DFT results

Within r²SCAN, hexagonal Lu3Co11B4 [P6/mmm] is found to have a μ0M of 0.60 T.
Within r²SCAN, monoclinic Y2CuGe [P21/m] is found to have a μ0M of 0.11 T and a spin polarization at the Fermi level of 46 %.
Within r²SCAN, rhombohedral WMo3Fe8 [R3m] is found to have a μ0M of 1.57 T and a spin polarization at the Fermi level of 30 %.
monoclinic Rb2CeP2S7 [C2] was studied in r²SCAN+rVV10, where its μ0M equals 0.035 T.
Within r²SCAN+rVV10, monoclinic Y4BBr6 [C2/c] is found to have a μ0M of 0.012 T and a spin polarization at the Fermi level of -8 %.
Within r²SCAN, monoclinic Y4RuSn [C2/c] is found to have a μ0M of 0.041 T and a spin polarization at the Fermi level of 8 %.
Within r²SCAN, monoclinic Na2Cr2TaSe6 [C2/m] is found to have a μ0M of 0.32 T.
cubic TiMnFeSn [F-43m] was studied in r²SCAN, where its μ0M equals 0.91 T and its spin polarization at the Fermi level equals -17 %.
Within r²SCAN, WMnCo2 [P4/mmm] is found to have a μ0M of 1.53 T and a spin polarization at the Fermi level of 73 %.
tetragonal Ba2RhPt3In4 [P-4m2] was studied in r²SCAN, where its μ0M equals 0.013 T and its spin polarization at the Fermi level equals 12 %.
Within r²SCAN, SrCa4Mg [Pmma] is found to have a μ0M of 0.005 T and a spin polarization at the Fermi level of -1 %.
Within r²SCAN+U, CuMn2(PO4)2 [P-1] is found to have a μ0M of 0.68 T.
Within r²SCAN, monoclinic Ba2Hg3Pd7O14 [C2/m] is found to have a μ0M of 0.010 T and a spin polarization at the Fermi level of -66 %.
MoFeAs2 [Pmc21] was studied in r²SCAN, where its μ0M equals 0.44 T and its spin polarization at the Fermi level equals -12 %.
Within r²SCAN+U, triclinic TiO (titanium monoxide) [P1] is found to have a μ0M of 0.15 T.
Within r²SCAN, Sc3Co2Pt [P4/mmm] is found to have a μ0M of 0.11 T and a spin polarization at the Fermi level of 53 %.